{"compound": "intermetallic La4YBi5", "space_group": "I4/m", "method": "r2SCAN+rVV10", "field gradient Vzz (La) [×10²¹ V/m²]": 1.20, "field gradient's asymmetry (La)": 0.03, "quadrupole coupling size (La) [MHz]": 5.96, "highest NQR line (La) [MHz]": 1.28, "field gradient Vzz (Y) [×10²¹ V/m²]": 1.96, "field gradient's asymmetry (Y)": 0.00}
{"compound": "YB3O6", "space_group": "Pca21", "method": "HSE06 hybrid DFT", "calculated band gap [eV]": 7.2}
{"compound": "Y4Ge", "space_group": "P21/c", "method": "r2SCAN meta-GGA", "volume [Å³ per atom]": 30}
{"compound": "ordered InSb0.125As0.875", "space_group": "F-43m", "method": "r2SCAN+rVV10", "mean Bader charge (In) [e]": 0.80, "mean Bader charge (Sb) [e]": -0.56, "mean Bader charge (As) [e]": -0.83}
{"compound": "intermetallic VFeRuAl", "space_group": "F-43m", "system": "temperature: 300", "method": "Boltzmann equation in PET-MAD, on a structure that the potential relaxed and DFT didn't", "mean lattice thermal conductivity at 300 K by the Boltzmann equation in a learned potential [W/(m K)]": 34.82, "lattice thermal conductivity in its best direction at 300 K by the Boltzmann equation in a learned potential [W/(m K)]": 34.82, "lattice thermal conductivity in its worst direction at 300 K by the Boltzmann equation in a learned potential [W/(m K)]": 34.82, "ratio of the best direction's lattice thermal conductivity to the worst's at 300 K by the Boltzmann equation in a learned potential": 1.00, "mean lattice thermal conductivity with one isotope of each element at 300 K by the Boltzmann equation in a learned potential [W/(m K)]": 38.20, "mean width of the phonons, as a share of their frequency, at 300 K by the Boltzmann equation in a learned potential [%]": 0.30}
{"compound": "NiCoSe4 (nickel cobalt selenide)", "space_group": "P2/m", "method": "r2SCAN+DMFT at 600 K with a fixed double counting", "magnetic ions' share of the states at the poorer edge of the gap by DMFT, taken as 0 if there is no gap or a wide band sets it [%]": 0.00}
{"compound": "C12H12Cl4CuN2", "space_group": "P-1", "method": "r2SCAN+rVV10 shifted to the HSE06 gap", "refractive index at long wavelengths": 1.92, "electronic permittivity": 3.70, "refractive index at 589 nm": 2.05, "birefringence at long wavelengths": 0.561, "birefringence at 589 nm": 0.732, "onset of direct absorption at 1 per μm [eV]": 2.42}
{"compound": "CaPb4Se5 (calcium lead selenide)", "space_group": "I4/mmm", "method": "r2SCAN shifted to the HSE06 gap + spin-orbit coupling", "refractive index at long wavelengths": 4.25, "electronic permittivity": 18.1, "refractive index at 589 nm": 4.86, "birefringence at long wavelengths": 0.521, "birefringence at 589 nm": 0.546, "onset of direct absorption at 1 per μm [eV]": 0.52}